Calculated properties

Calculations on amorphous SiN₀.₀₅₃ (density 2.297 g/cm³) with r²SCAN+rVV10 (remark: a learned potential made the glass) yield a specific heat capacity in the harmonic approximation at 500 K of 0.833 J g⁻¹ K⁻¹ and a specific heat capacity in the harmonic approximation at 600 K of 0.856 J g⁻¹ K⁻¹.
Calculations on amorphous Zn54Ga46 oxide with r²SCAN+rVV10 (remark: a learned potential made the glass) yield a specific heat capacity in the harmonic approximation at 500 K of 0.575 J g⁻¹ K⁻¹ and a specific heat capacity in the harmonic approximation at 600 K of 0.593 J g⁻¹ K⁻¹.
Calculations on amorphous Zr₁₄.₃La₁₃.₉Hf₁₀.₅O₄₂.₉N₁₈.₄ with r²SCAN+rVV10 (remark: a learned potential made the glass) yield a specific heat capacity in the harmonic approximation at 100 K of 0.149 J g⁻¹ K⁻¹, a specific heat capacity in the harmonic approximation at 150 K of 0.216 J g⁻¹ K⁻¹, a specific heat capacity in the harmonic approximation at 200 K of 0.266 J g⁻¹ K⁻¹, a specific heat capacity in the harmonic approximation at 250 K of 0.301 J g⁻¹ K⁻¹, a specific heat capacity in the harmonic approximation at 300 K of 0.327 J g⁻¹ K⁻¹ and a specific heat capacity in the harmonic approximation at 400 K of 0.358 J g⁻¹ K⁻¹.
Calculations on iron-cobalt-silicon-phosphorus glass (48 at.% Fe, 22 at.% Co, 19 at.% Si and 11 at.% P) with r2SCAN meta-GGA (remark: a learned potential made the glass) yield a specific heat capacity in the harmonic approximation at 500 K of 0.494 J g⁻¹ K⁻¹ and a specific heat capacity in the harmonic approximation at 600 K of 0.500 J g⁻¹ K⁻¹.
With r²SCAN+rVV10, we obtain for amorphous B-Si-Ca-O (cation ratio B:Si:Ca = 52:35:13) (remark: a learned potential made the glass; the cells have voids) a specific heat capacity in the harmonic approximation at 500 K of 1.06 J g⁻¹ K⁻¹ and a specific heat capacity in the harmonic approximation at 600 K of 1.13 J g⁻¹ K⁻¹.
Calculations on amorphous Zn-In-Si-O (cation ratio Zn:In:Si = 56:24:20) with r²SCAN+rVV10 (remark: a learned potential made the glass) yield a specific heat capacity in the harmonic approximation at 100 K of 0.220 J g⁻¹ K⁻¹, a specific heat capacity in the harmonic approximation at 150 K of 0.313 J g⁻¹ K⁻¹, a specific heat capacity in the harmonic approximation at 200 K of 0.383 J g⁻¹ K⁻¹, a specific heat capacity in the harmonic approximation at 250 K of 0.437 J g⁻¹ K⁻¹, a specific heat capacity in the harmonic approximation at 300 K of 0.477 J g⁻¹ K⁻¹ and a specific heat capacity in the harmonic approximation at 400 K of 0.530 J g⁻¹ K⁻¹.
With r²SCAN+rVV10, we obtain for amorphous germanium-antimony-selenium (15 at.% Ge, 54 at.% Sb and 31 at.% Se) (remark: a learned potential made the glass) a specific heat capacity in the harmonic approximation at 100 K of 0.190 J g⁻¹ K⁻¹, a specific heat capacity in the harmonic approximation at 150 K of 0.217 J g⁻¹ K⁻¹, a specific heat capacity in the harmonic approximation at 200 K of 0.229 J g⁻¹ K⁻¹, a specific heat capacity in the harmonic approximation at 250 K of 0.235 J g⁻¹ K⁻¹, a specific heat capacity in the harmonic approximation at 300 K of 0.238 J g⁻¹ K⁻¹ and a specific heat capacity in the harmonic approximation at 400 K of 0.242 J g⁻¹ K⁻¹.
With r²SCAN+rVV10, we obtain for an amorphous solid of 13.0% La2O3, 24.0% B2O3, 10.0% SiO2, 53.0% MgO by moles (remark: a learned potential made the glass) a specific heat capacity in the harmonic approximation at 100 K of 0.238 J g⁻¹ K⁻¹, a specific heat capacity in the harmonic approximation at 150 K of 0.365 J g⁻¹ K⁻¹, a specific heat capacity in the harmonic approximation at 200 K of 0.465 J g⁻¹ K⁻¹, a specific heat capacity in the harmonic approximation at 250 K of 0.544 J g⁻¹ K⁻¹, a specific heat capacity in the harmonic approximation at 300 K of 0.607 J g⁻¹ K⁻¹ and a specific heat capacity in the harmonic approximation at 400 K of 0.696 J g⁻¹ K⁻¹.
Calculations on amorphous Hf54Zr20Y15Si11 oxynitride with 35% N with r²SCAN+rVV10 (remark: a learned potential made the glass) yield a specific heat capacity in the harmonic approximation at 500 K of 0.372 J g⁻¹ K⁻¹ and a specific heat capacity in the harmonic approximation at 600 K of 0.385 J g⁻¹ K⁻¹.
With r2SCAN meta-GGA, we obtain for amorphous nickel-zirconium-nitrogen (54 at.% Ni, 19 at.% Zr and 27 at.% N) (remark: a learned potential made the glass; the alloy has partly unmixed) a specific heat capacity in the harmonic approximation at 100 K of 0.215 J g⁻¹ K⁻¹, a specific heat capacity in the harmonic approximation at 150 K of 0.295 J g⁻¹ K⁻¹, a specific heat capacity in the harmonic approximation at 200 K of 0.345 J g⁻¹ K⁻¹, a specific heat capacity in the harmonic approximation at 250 K of 0.379 J g⁻¹ K⁻¹, a specific heat capacity in the harmonic approximation at 300 K of 0.401 J g⁻¹ K⁻¹ and a specific heat capacity in the harmonic approximation at 400 K of 0.428 J g⁻¹ K⁻¹.
With r²SCAN+rVV10, we obtain for amorphous Ti-Nb-O (cation ratio Ti:Nb = 61:39) (remark: a learned potential made the glass) a specific heat capacity in the harmonic approximation at 500 K of 0.696 J g⁻¹ K⁻¹ and a specific heat capacity in the harmonic approximation at 600 K of 0.723 J g⁻¹ K⁻¹.
Calculations on amorphous Ta-Nb-Hf-O (cation ratio Ta:Nb:Hf = 58:28:14) with r²SCAN+rVV10 (remark: a learned potential made the glass) yield a specific heat capacity in the harmonic approximation at 500 K of 0.386 J g⁻¹ K⁻¹ and a specific heat capacity in the harmonic approximation at 600 K of 0.400 J g⁻¹ K⁻¹.
Calculations on titanium-copper-boron glass (50 at.% Ti, 29 at.% Cu and 21 at.% B) with r2SCAN meta-GGA (remark: a learned potential made the glass) yield a specific heat capacity in the harmonic approximation at 100 K of 0.256 J g⁻¹ K⁻¹, a specific heat capacity in the harmonic approximation at 150 K of 0.356 J g⁻¹ K⁻¹, a specific heat capacity in the harmonic approximation at 200 K of 0.416 J g⁻¹ K⁻¹, a specific heat capacity in the harmonic approximation at 250 K of 0.455 J g⁻¹ K⁻¹, a specific heat capacity in the harmonic approximation at 300 K of 0.480 J g⁻¹ K⁻¹ and a specific heat capacity in the harmonic approximation at 400 K of 0.510 J g⁻¹ K⁻¹.
With r²SCAN+rVV10, we obtain for amorphous Pb-Te-O (cation ratio Pb:Te = 40:60) (remark: a learned potential made the glass) a specific heat capacity in the harmonic approximation at 100 K of 0.165 J g⁻¹ K⁻¹, a specific heat capacity in the harmonic approximation at 150 K of 0.212 J g⁻¹ K⁻¹, a specific heat capacity in the harmonic approximation at 200 K of 0.245 J g⁻¹ K⁻¹, a specific heat capacity in the harmonic approximation at 250 K of 0.269 J g⁻¹ K⁻¹, a specific heat capacity in the harmonic approximation at 300 K of 0.287 J g⁻¹ K⁻¹ and a specific heat capacity in the harmonic approximation at 400 K of 0.310 J g⁻¹ K⁻¹.
With r²SCAN+rVV10, we obtain for amorphous Hf₁₉.₂Si₁₉.₂O₃₀.₈N₃₀.₈ (remark: a learned potential made the glass) a specific heat capacity in the harmonic approximation at 500 K of 0.424 J g⁻¹ K⁻¹ and a specific heat capacity in the harmonic approximation at 600 K of 0.446 J g⁻¹ K⁻¹.
With r²SCAN+rVV10, we obtain for amorphous Si₀.₈₁₈N₀.₁₈₂:H (34 at.% H, density 2.168 g/cm³) (remark: a learned potential made the glass) a specific heat capacity in the harmonic approximation at 100 K of 0.295 J g⁻¹ K⁻¹, a specific heat capacity in the harmonic approximation at 150 K of 0.469 J g⁻¹ K⁻¹, a specific heat capacity in the harmonic approximation at 200 K of 0.621 J g⁻¹ K⁻¹, a specific heat capacity in the harmonic approximation at 250 K of 0.745 J g⁻¹ K⁻¹, a specific heat capacity in the harmonic approximation at 300 K of 0.845 J g⁻¹ K⁻¹ and a specific heat capacity in the harmonic approximation at 400 K of 0.989 J g⁻¹ K⁻¹.
Calculations on amorphous germanium-antimony-tellurium-selenium (10 at.% Ge, 55 at.% Sb, 26 at.% Te and 9 at.% Se) with r²SCAN+rVV10 (remark: a learned potential made the glass) yield a specific heat capacity in the harmonic approximation at 100 K of 0.177 J g⁻¹ K⁻¹, a specific heat capacity in the harmonic approximation at 150 K of 0.197 J g⁻¹ K⁻¹, a specific heat capacity in the harmonic approximation at 200 K of 0.206 J g⁻¹ K⁻¹, a specific heat capacity in the harmonic approximation at 250 K of 0.210 J g⁻¹ K⁻¹, a specific heat capacity in the harmonic approximation at 300 K of 0.212 J g⁻¹ K⁻¹ and a specific heat capacity in the harmonic approximation at 400 K of 0.215 J g⁻¹ K⁻¹.
With r²SCAN+rVV10, we obtain for amorphous Si₀.₃₃₇C₀.₆₆₃:H (5 at.% H, density 2.841 g/cm³) (remark: a learned potential made the glass) a specific heat capacity in the harmonic approximation at 100 K of 0.145 J g⁻¹ K⁻¹, a specific heat capacity in the harmonic approximation at 150 K of 0.306 J g⁻¹ K⁻¹, a specific heat capacity in the harmonic approximation at 200 K of 0.469 J g⁻¹ K⁻¹, a specific heat capacity in the harmonic approximation at 250 K of 0.619 J g⁻¹ K⁻¹, a specific heat capacity in the harmonic approximation at 300 K of 0.749 J g⁻¹ K⁻¹ and a specific heat capacity in the harmonic approximation at 400 K of 0.951 J g⁻¹ K⁻¹.
With r2SCAN meta-GGA, we obtain for amorphous Ni50Y50 (remark: a learned potential made the glass) a specific heat capacity in the harmonic approximation at 100 K of 0.252 J g⁻¹ K⁻¹, a specific heat capacity in the harmonic approximation at 150 K of 0.294 J g⁻¹ K⁻¹, a specific heat capacity in the harmonic approximation at 200 K of 0.312 J g⁻¹ K⁻¹, a specific heat capacity in the harmonic approximation at 250 K of 0.321 J g⁻¹ K⁻¹, a specific heat capacity in the harmonic approximation at 300 K of 0.326 J g⁻¹ K⁻¹ and a specific heat capacity in the harmonic approximation at 400 K of 0.331 J g⁻¹ K⁻¹.
With r²SCAN+rVV10, we obtain for amorphous Lu-doped HfO₂ (13 cation % Lu) (remark: a learned potential made the glass) a specific heat capacity in the harmonic approximation at 500 K of 0.314 J g⁻¹ K⁻¹ and a specific heat capacity in the harmonic approximation at 600 K of 0.324 J g⁻¹ K⁻¹.
With r²SCAN+rVV10, we obtain for amorphous Si57Mg43 oxide (remark: a learned potential made the glass) a specific heat capacity in the harmonic approximation at 500 K of 1.01 J g⁻¹ K⁻¹ and a specific heat capacity in the harmonic approximation at 600 K of 1.07 J g⁻¹ K⁻¹.
Calculations on amorphous Al59Li34Si7 oxide with r²SCAN+rVV10 (remark: a learned potential made the glass) yield a specific heat capacity in the harmonic approximation at 500 K of 1.16 J g⁻¹ K⁻¹ and a specific heat capacity in the harmonic approximation at 600 K of 1.22 J g⁻¹ K⁻¹.
Calculations on amorphous Si91Mg9 oxynitride with 82% N with r²SCAN+rVV10 (remark: a learned potential made the glass) yield a specific heat capacity in the harmonic approximation at 100 K of 0.179 J g⁻¹ K⁻¹, a specific heat capacity in the harmonic approximation at 150 K of 0.333 J g⁻¹ K⁻¹, a specific heat capacity in the harmonic approximation at 200 K of 0.476 J g⁻¹ K⁻¹, a specific heat capacity in the harmonic approximation at 250 K of 0.600 J g⁻¹ K⁻¹, a specific heat capacity in the harmonic approximation at 300 K of 0.705 J g⁻¹ K⁻¹ and a specific heat capacity in the harmonic approximation at 400 K of 0.862 J g⁻¹ K⁻¹.
With r²SCAN+rVV10, we obtain for amorphous Ta74Te26 oxide (remark: a learned potential made the glass) a specific heat capacity in the harmonic approximation at 500 K of 0.362 J g⁻¹ K⁻¹ and a specific heat capacity in the harmonic approximation at 600 K of 0.375 J g⁻¹ K⁻¹.